Calculated properties

Crystal & Symmetry & System & Theory & Result \\
\hline
MgCd$_2$Sb$_2$ & Ibca, orthorhombic & temperature: 300 & Boltzmann equation in PET-MAD, on a structure that the potential relaxed and DFT didn't & average phonon linewidth as a percentage of frequency at 300 K from a BTE calculation with a machine learning potential (MLP) 9.79 % \\
Ag2In2Mo9Se11 & C2/c & temperature: 300 & Boltzmann equation in PET-MAD, on a structure that the potential relaxed and DFT didn't & average phonon linewidth as a percentage of frequency at 300 K from a BTE calculation with a machine learning potential (MLP) 9.21 % \\
BaAu2Te2 & R-3m & temperature: 300 & Boltzmann equation in PET-MAD, on a structure that the potential relaxed and DFT didn't & average phonon linewidth as a percentage of frequency at 300 K from a BTE calculation with a machine learning potential (MLP) 8.50 % \\
Ca$_2$VO$_3$ & P$\bar{3}$m1, trigonal & temperature: 300 & Boltzmann equation in PET-OMat, on a structure that the potential relaxed and DFT didn't & average phonon linewidth as a percentage of frequency at 300 K from a BTE calculation with a machine learning potential (MLP) 0.96 %; MLIP-BTE fraction of phonon thermal conductivity arising from intermode tunneling at 300 K 1.13 %; fraction of the scattering of heat-carrying phonons arising from four-phonon (4ph) processes at 300 K in a Boltzmann transport calculation with a machine learning interatomic potential (MLIP) 8.6 %; κ-weighted median phonon MFP (MLIP, BTE, 300 K) 25.7 nm \\
quadruple perovskite LaCu$_3$Cr$_4$O$_{12}$ & - & temperature: 300 & Boltzmann equation in PET-OMat, on a structure that the potential relaxed and DFT didn't & average phonon linewidth as a percentage of frequency at 300 K from a BTE calculation with a machine learning potential (MLP) 0.82 %; MLIP-BTE fraction of phonon thermal conductivity arising from intermode tunneling at 300 K 2.86 %; fraction of the scattering of heat-carrying phonons arising from four-phonon (4ph) processes at 300 K in a Boltzmann transport calculation with a machine learning interatomic potential (MLIP) 3.0 %; κ-weighted median phonon MFP (MLIP, BTE, 300 K) 134.4 nm \\